DFT results

[optB88-vdW] Lu2TeS [R-3m, rhombohedral]: conventional cell volume (hexagonal axes) = 280.2 Å³, number of formula units Z = 3, volume per atom = 23.35 Å³
[r²SCAN] LiCu(BF4)F2 [Ama2, orthorhombic]: volume of the unit cell (36 atoms) = 539.6 Å³
[r2SCAN+rVV10] Ba5OS4 [I4, tetragonal]: volume of the unit cell (20 atoms) = 609.2 Å³
[GGA-PBEsol] InScAl2Sb4 [Pmm2, orthorhombic]: volume of the unit cell (8 atoms) = 255.9 Å³
[GGA-PBE] V2O5 [Cmmm, orthorhombic]: cell volume V = 163.2 Å³, number of atoms in the cell = 14
[r²SCAN] CoSO4 [Cmcm]: volume of the unit cell = 264.8 Å³, number of formula units Z = 4, volume per atom = 11.03 Å³
[GGA-PBEsol] AgGaV2O6 [P4/mmm]: conventional cell volume = 105.0 Å³, number of atoms in the cell = 10
[GGA-PBEsol] Ba4Y2ScGaSe10 [Cm, monoclinic]: volume of the unit cell (36 atoms) = 1019 Å³
[OFR2] ZrNb5N6 [R32, rhombohedral]: volume of the conventional unit cell (hexagonal axes) = 395.0 Å³, number of atoms in the cell = 36
[HSE] AuPbAs [P3m1, trigonal]: volume of the unit cell = 72.96 Å³, number of atoms in the cell = 3, volume per atom = 24.32 Å³
[r2SCAN+rVV10] NaHg2InO4 [C2/m]: unit cell volume (Z = 2) = 240.2 Å³, volume per atom = 15.01 Å³
[r2SCANh] CdHg3Zn4S8 [P3m1, trigonal]: unit cell volume (16 atoms) = 359.9 Å³
[r²SCAN] Sc2Zr2N3 [C2/m, monoclinic]: unit cell volume = 189.6 Å³, number of atoms in the cell = 14
[r²SCAN] TaNbPd [P4/nmm, tetragonal]: cell volume V (6 atoms) = 101.7 Å³
[GGA-PBEsol] Hf2MoCN2 [Imm2, orthorhombic]: unit cell volume (Z = 2) = 134.0 Å³, volume per atom = 11.17 Å³
[MACE-MPA-0 (machine-learned potential)] CuAl5 [R-3c, rhombohedral]: volume of the unit cell (hexagonal axes, Z = 6) = 562.3 Å³
[r2SCAN+rVV10] VP2 [C2/m]: volume of the conventional unit cell (12 atoms) = 162.4 Å³
[GGA-PBEsol] Sr2AlTaO6 [C2/m, monoclinic]: unit cell volume (Z = 2) = 234.5 Å³
[PET-OMat-S (machine-learned potential)] Sc2AlN3 [Cmc2_1, orthorhombic]: unit cell volume (24 atoms) = 300.4 Å³, volume per atom = 12.52 Å³
[r2SCAN+rVV10] SbP [R3m, rhombohedral]: cell volume (hexagonal axes, 6 atoms) = 139.1 Å³
[GGA-PBEsol] InBN2 [P3m1, trigonal]: unit cell volume = 41.33 Å³, number of atoms in the cell = 4
[r2SCAN+rVV10] Rb2Ca2SbAs [P4mm, tetragonal]: volume of the unit cell = 223.9 Å³, number of formula units Z = 1
[B3LYP] Cu3Au-type Pd3Sn: volume of the unit cell = 67.76 Å³, number of formula units Z = 1
[r2SCAN+rVV10] PdPt2Te3Se3 [R3, rhombohedral]: cell volume (hexagonal axes, 27 atoms) = 604.6 Å³
[r2SCAN+D3(BJ)-ATM] LuSeF [Cmcm, orthorhombic]: volume of the unit cell (12 atoms) = 243.1 Å³
[BLYP] Sc2Co4BCSi2 [Amm2, orthorhombic]: volume of the conventional unit cell (20 atoms) = 239.5 Å³
[r²SCAN] RbLa3O4Br2 [P4/mmm]: unit cell volume = 230.3 Å³, number of formula units Z = 1, volume per atom = 23.03 Å³
[rVV10] GeHgSeTe [P-6m2]: cell volume = 282.5 Å³, number of atoms in the cell = 8, volume per atom = 35.32 Å³
[MACE-MPA-0 (machine-learned potential)] Li2CdSiSe4 [I-4, tetragonal]: cell volume (16 atoms) = 400.6 Å³
[r2SCAN+rVV10] Rb2CuBr5 [P4/mmm, tetragonal]: conventional cell volume = 258.7 Å³, number of formula units Z = 1, volume per atom = 32.34 Å³
[r²SCAN] tetragonal SrSnO3: cell volume V (20 atoms) = 266.3 Å³, volume per atom = 13.32 Å³
[r²SCAN] LaAuSn [P6_3mc, hexagonal]: cell volume V = 158.3 Å³, number of atoms in the cell = 6, volume per atom = 26.38 Å³